DFT results

Q: What does the study of doping limits (r²SCAN+rVV10, against HSE06's band edges) give for tetragonal AgInS2?
A: The p-type doping limit above the VBM is 0.09 eV and the n-type doping limit (E_CBM − EF) is -0.075 eV.

Q: What does the study of doping limits (r²SCAN, against HSE06's band edges) give for Li2MgSiTe2Se2 (Pc)?
A: The p-type doping limit above the VBM is 0.90 eV, the n-type doping limit (E_CBM − EF) is 1.37 eV and the lower of the n-type and p-type doping limits is 0.90 eV.

Task: estimate the the study of doping limits (r²SCAN, against HSE06's band edges) result for Y7IrO12 (yttrium iridium oxide) (R-3).
Answer: p-type doping limit above the VBM -0.49 eV and n-type doping limit (E_CBM − EF) 2.76 eV